Computed values

orthorhombic Ca2MgTe3 (calcium magnesium telluride) in Cmcm / PET-OMAD-S (machine-learned potential) / maximum zone-centre phonon frequency ω_max of the modelled cell 240.7 1/cm
AuRuF6 in R-3, (11-20) surface, ending in F over F, from the bulk band edges / r2SCAN / surface electron affinity (EA) 6.92 eV
orthorhombic Rb5NbO4F2 in Amm2 / r2SCAN / Bader partial charge averaged over Rb sites 0.86 e / Bader partial charge averaged over Nb sites 2.61 e / Bader partial charge averaged over O sites -1.29 e / Bader partial charge averaged over F sites -0.88 e
Sc8Ag2In in C2/m / r2SCAN / Sc 3d electron count per atom (filled states) 1.9 / Sc 3d-band center vs. E_F (occupied states) -1.03 eV / Ag 4d electron count per atom (filled states) 9.7 / Ag 4d-band center vs. E_F (occupied states) -5.46 eV / In 5s electron count per atom (filled states) 1.3 / In 5s-band center vs. E_F (occupied states) -5.76 eV
La2NbAsO8 in I-4m2 / LAK / calculated energy band gap 4.96 eV
monoclinic NaTeO2Cl in P2_1/m / r2SCAN / energy above the ground-state hull 23 meV per atom / crystal binding energy relative to isolated atoms 3.51 eV atom⁻¹ / crystal density 3.95 g cm⁻³ / formation energy with SOC -1.439 eV atom⁻¹
trigonal Ca3Sb2 (calcium antimonide) in P-3m1 / r2SCAN+rVV10 / electron DOS effective mass 1.1 m_e / electron effective density of states (Nc) at room temperature 3e+19 cm⁻³ / energy offset of the second conduction band from the first 0.83 eV / hole effective mass 0.42 m_e / effective hole mass for density of states calculations 0.58 m_e / hole effective density of states (Nv) at room temperature 1.1e+19 cm⁻³
low kalsilite (KAlSiO4) / r2SCAN / phonon frequency ω of the mode with the highest Raman intensity 345 1/cm / percent of the area under the Raman spectrum due to the strongest band 59 / Raman efficiency dS/dΩ of the most intense line 29 ×10⁻⁹ per cm per sr / spectrally integrated Raman efficiency (all bands) 49 ×10⁻⁹ per cm per sr / average ion-clamped dielectric constant 2.36
tetragonal Zr3Te (zirconium telluride) in P4_2/n / r2SCAN / calculated energy band gap 0.00 eV
eulytite (Bi4Si3O12), n-type carriers / HSE06 with spin–orbit coupling / max. power factor/τ (T = 300 K) 9.0 ×10¹⁰ W/(m K² s) / max. power factor/τ (T = 600 K) 9.9 ×10¹⁰ W/(m K² s) / max. power factor/τ (T = 900 K) 10 ×10¹⁰ W/(m K² s)
monoclinic Cs4As2O5 in Cm / r2SCAN+rVV10 / energy above the ground-state hull 46 meV per atom / crystal binding energy relative to isolated atoms 3.87 eV atom⁻¹ / crystal density 4.71 g cm⁻³
tetragonal intermetallic La3MgZn2 in P4/mmm / r2SCAN / calculated energy band gap 0.00 eV
CuNb2Te4 in P3m1 / r2SCAN+rVV10 / nearest-neighbour bond length d(Cu–Te) 2.47 Å / nearest-neighbour bond length d(Nb–Te) 2.80 Å
hexagonal YTiB4 (yttrium titanium boride) in P6/mmm / r2SCAN / ε_2 at 3 eV excluding the intraband (Drude) term 12 / ε_2 at 5 eV excluding the intraband (Drude) term 9.6
VPd3 in I4/mmm / r2SCAN / mean V Bader volume 10.2 Å3 / mean Pd Bader volume 16.0 Å3
orthorhombic In2AlN3 (indium aluminum nitride) in Cmc2_1, Al vacancy defect / r2SCAN with HSE06 band edges (remark: further charges may be stable) / zero-phonon transition energy for hole capture by the q = +2 defect 1.11 eV / reorganization energy for hole capture by the q = +2 defect 0.67 eV / average phonon energy ⟨ħω⟩ for hole trapping at a defect of charge +2 69 meV / lower bound on the Huang–Rhys factor S for hole capture in charge state +2 9.7 / classical barrier for nonradiative hole capture in charge state +2 0.07 eV
tetragonal LiCdPTe4 in I-4 / PBEsol (remark: without LO-TO splitting) / highest phonon wavenumber at q = 0 (without LO–TO splitting) 353 1/cm
monoclinic NpAsS in P2_1/m / r2SCAN / 44 component of the elastic stiffness tensor in Voigt notation 42.3 GPa / 55 component of the elastic stiffness tensor in Voigt notation 48.4 GPa / 66 component of the elastic stiffness tensor in Voigt notation 86.5 GPa / 15 component of the elastic stiffness tensor in Voigt notation 1.8 GPa / 25 component of the elastic stiffness tensor in Voigt notation -1.9 GPa / 35 component of the elastic stiffness tensor in Voigt notation -1.7 GPa
tetragonal intermetallic La4FeZn3 in P4/mmm / r2SCAN / crystal binding energy relative to isolated atoms 3.24 eV atom⁻¹ / crystal density 6.43 g cm⁻³
LaRhAl2 in Cmcm / r2SCAN / rigidity modulus 37.3 GPa / tensile modulus 96.8 GPa / Poisson ratio (ν) 0.30 / crystal density 5.94 g cm⁻³ / bulk modulus of elasticity 74.3 GPa / universal anisotropy factor A_U 1.2
1L-SnSe contacted by Ti(10-11) / r2SCAN+rVV10 (remark: the sheet didn't stay whole) / energy per unit area to separate the interface into unrelaxed slabs 4.265 J/m2 / WF of the contact 4.058 eV / vacuum level shift on adding the 2D layer 0.159 eV
tetragonal intermetallic SrLa4Au5 in P4/mmm / r2SCAN / mean Sr Bader volume 20.3 Å3 / mean La Bader volume 22.6 Å3 / mean Au Bader volume 32.1 Å3
orthorhombic intermetallic Ag3CuIn(100) in Pnma, 13.9 Å film / PBEsol / γ_surf 1.23 J/m2
tetragonal Y2HfSi (yttrium hafnium silicide) in I4/mmm / r2SCAN / highest magnetic moment on any atom 0.18 μ_B / μ_0M_s 0.00 T / magnitude of the spin polarisation of the Fermi-level density of states 0.00 % / lowest energy among non-FM spin configurations, referenced to FM -8 meV per magnetic atom